Simulation summary

When Hf₆CrIn₂ intermetallic (space group P6̄2m) is calculated with r2SCAN meta-GGA, the energy above the ground-state hull is 49 meV per atom, the cohesive energy E_c is 5.28 eV per atom, the density of states at the Fermi level is 0.80 per eV per atom, the band value of the electronic specific heat coefficient is 17.01 mJ/(mol K²), the theoretical density is 11.68 g/cm^3 and the energy of formation including the spin-orbit interaction is -0.119 eV per atom. When bismuth nickel selenide (BiNiSe) (space group P3m1) is calculated with r²SCAN+rVV10, the energy above the ground-state hull is 37 meV per atom, the cohesive energy E_c is 3.63 eV per atom, the density of states at the Fermi level is 0.42 per eV per atom, the band value of the electronic specific heat coefficient is 2.97 mJ/(mol K²), the theoretical density is 9.25 g/cm^3 and the energy of formation including the spin-orbit interaction is -0.223 eV per atom. We ran r2SCAN meta-GGA on barium gallium germanide (Ba₃Ga₂Ge₂) (space group Immm) and found that its energy above the ground-state hull is 0.0 meV per atom, its cohesive energy E_c is 3.47 eV per atom, its density of states at the Fermi level is 0.33 per eV per atom, its band value of the electronic specific heat coefficient is 5.46 mJ/(mol K²) and its theoretical density is 5.29 g/cm^3. We ran r2SCAN meta-GGA on Sc6Si2Bi (space group Immm) and found that its energy above the ground-state hull is 85 meV per atom, its cohesive energy E_c is 4.59 eV per atom, its density of states at the Fermi level is 0.67 per eV per atom, its band value of the electronic specific heat coefficient is 14.31 mJ/(mol K²), its theoretical density is 4.57 g/cm^3 and its energy of formation including the spin-orbit interaction is -0.603 eV per atom. We ran r²SCAN with the coupling to phonons on rock-salt YS (space group Fm3̄m) and found that its r2SCAN electronic specific heat coefficient γ, including any spin-orbit correction is 3.62 mJ/(mol K²). Experiment gives it a Sommerfeld coefficient of 3 mJ/(mol K²) (single crystal, low-temperature specific heat). When ordered Ba₀.₅Sr₀.₅As (space group P6̄2m) is calculated with r²SCAN+rVV10, the heat capacity at constant volume (50 K) is 23.4 J/(mol K), the heat capacity at constant volume (100 K) is 39.4 J/(mol K), the heat capacity at constant volume (200 K) is 46.8 J/(mol K), the heat capacity at constant volume (298 K) is 48.4 J/(mol K), the heat capacity at constant volume (600 K) is 49.6 J/(mol K) and the heat capacity at constant volume (1000 K) is 49.8 J/(mol K). We ran r²SCAN+rVV10 on K3Ga2As2 (space group Immm) and found that its energy above the ground-state hull is 0.0 meV per atom, its cohesive energy E_c is 2.68 eV per atom, its density of states at the Fermi level is 0.27 per eV per atom, its band value of the electronic specific heat coefficient is 4.41 mJ/(mol K²) and its theoretical density is 3.33 g/cm^3. When CrB-type YGe (space group Cmcm) is calculated with r²SCAN, harmonic, the ω_upper/ω_lower of the lowest phonon gap (r2SCAN, 1 if none) is 1, the zero-point energy E_ZP from r2SCAN phonons is 27.5 meV per atom and the DFT (r2SCAN) vibrational entropy at T = 298 K is 70.0 J/(mol K).